Computed values

Task: estimate the r2SCAN+rVV10 result for 2H-NbTe2.
Answer: spectral width of the hyperbolic regime 0.02 eV and average interband ε₂ between 800 and 2500 nm 11

Task: estimate the r²SCAN result for La2Rh3Ir3B4 [P2/m].
Answer: spectral width of the hyperbolic regime 0.00 eV and average interband ε₂ between 800 and 2500 nm 23

Task: estimate the r²SCAN result for Ni7In2GaAs2 [C2/m, No. 12].
Answer: spectral width of the hyperbolic regime 0.00 eV and average interband ε₂ between 800 and 2500 nm 59

Task: estimate the r²SCAN result for MgZn [Cmcm, No. 63].
Answer: spectral width of the hyperbolic regime 0.13 eV and average interband ε₂ between 800 and 2500 nm 35

Task: estimate the r²SCAN result for SrAu6Al3 [P1].
Answer: spectral width of the hyperbolic regime 0.00 eV and average interband ε₂ between 800 and 2500 nm 57

Q: What does r²SCAN give for HfZrNiCu [Amm2, No. 38]?
A: The spectral width of the hyperbolic regime is 0.00 eV and the average interband ε₂ between 800 and 2500 nm is 44.

Task: estimate the r²SCAN result for Pt2RhIn [I4/mmm, No. 139].
Answer: spectral width of the hyperbolic regime 0.00 eV and average interband ε₂ between 800 and 2500 nm 35

Task: estimate the r²SCAN result for CaRhPtAl5 [Imm2, No. 44].
Answer: spectral width of the hyperbolic regime 0.00 eV and average interband ε₂ between 800 and 2500 nm 40

Task: estimate the r²SCAN result for Sc4Ru2Cu [R-3m, No. 166].
Answer: spectral width of the hyperbolic regime 0.00 eV and average interband ε₂ between 800 and 2500 nm 39

Q: What does r²SCAN give for In3Ga [Cmcm, No. 63]?
A: The spectral width of the hyperbolic regime is 0.00 eV and the average interband ε₂ between 800 and 2500 nm is 85.

Q: What does r²SCAN give for CaMgRh [Imma, No. 74]?
A: The spectral width of the hyperbolic regime is 0.00 eV and the average interband ε₂ between 800 and 2500 nm is 26.

Task: estimate the r²SCAN result for Ba2PdAu3Zn4 [P-4m2, No. 115].
Answer: spectral width of the hyperbolic regime 0.00 eV and average interband ε₂ between 800 and 2500 nm 36

Q: What does r²SCAN give for NaPd2PtSi2 [Imm2, No. 44]?
A: The spectral width of the hyperbolic regime is 0.00 eV and the average interband ε₂ between 800 and 2500 nm is 28.

Task: estimate the r²SCAN result for Rh3Al [P6_3/mmc, No. 194].
Answer: spectral width of the hyperbolic regime 0.00 eV and average interband ε₂ between 800 and 2500 nm 67

Task: estimate the r²SCAN result for SrAu3In4 [P4/mmm].
Answer: spectral width of the hyperbolic regime 0.00 eV and average interband ε₂ between 800 and 2500 nm 37

Q: What does r2SCAN+rVV10 give for Tl5Ca3Cl12 [P-62m]?
A: The spectral width of the hyperbolic regime is 0.00 eV and the average interband ε₂ between 800 and 2500 nm is 0.84.